r2SCAN run on tetragonal CeZnSbO [P4/nmm], T = 300 K finished: median mean free path (MFP) of heat-conducting phonons = 11 nm, median speed of heat-carrying phonons = 2.0 km/s, median τ of heat-carrying phonons = 6.2 ps
r2SCAN run on hexagonal TaRhIr [P63/mmc] finished: ε2^inter(0.5 eV) = 52, ε2^inter(0.75 eV) = 37, ε2^inter(1 eV) = 25, ε2^inter(1.25 eV) = 20, ε2^inter(1.5 eV) = 20, ε2^inter(2 eV) = 26
r2SCAN+rVV10 run on tetragonal GeO2(100)/cubic BaZrO3(100) stack, coincidence cell 2 finished: work per unit area to separate the interface into two free surfaces = 0.636 J/m², shortest film–substrate distance = 2.41 Å, interfacial dipole energy = 0.0464 eV
r2SCAN+rVV10 run on rhombohedral Li(O2)4 [R-3m] finished: first moment of the normalized phonon density of states = 371 cm^-1, Debye temp. (from avg. phonon frequency) = 712 K, largest frequency gap in the phonon band structure = 875 cm^-1, ZPVE = 69.0 meV/atom, cv at 298 K = 1.32 J g⁻¹ K⁻¹
r2SCAN run on hexagonal NbAuZn4 [P6/mmm] finished: resistivity × MFP, worst axis = 20.3 ×10⁻¹⁶ Ω m²
r2SCAN+rVV10 run on monoclinic C11H17N5O5 [C2] finished: energy above the ground-state hull = 239 meV/atom, cohesive energy of the solid = 4.59 eV per atom, D_calc = 1.56 g/cm3
HSE06 with spin–orbit coupling run on monoclinic YP7 [P21/c] finished: intrinsic σ/τ along the most conductive axis at 600 K = 0.00036 ×10¹⁸ per Ω m s, intrinsic σ/τ along the most conductive axis at 900 K = 0.023 ×10¹⁸ per Ω m s, undoped σ/τ along the second-best conducting axis at 600 K = 0.00019 ×10¹⁸ per Ω m s, undoped σ/τ along the second-best conducting axis at 900 K = 0.011 ×10¹⁸ per Ω m s, undoped electrical conductivity normalised by relaxation time τ (third principal axis, 600 K) = 6.7e-05 ×10¹⁸ per Ω m s, undoped electrical conductivity normalised by relaxation time τ (third principal axis, 900 K) = 0.0051 ×10¹⁸ per Ω m s
r2SCAN+rVV10 with HSE06 band edges run on orthorhombic BaCu2S2(001) covered by tetragonal LaCuOS(101) finished: valence band offset of LaCuOS with respect to BaCu2S2 = -0.331 eV, conduction band offset of LaCuOS with respect to BaCu2S2 = 0.494 eV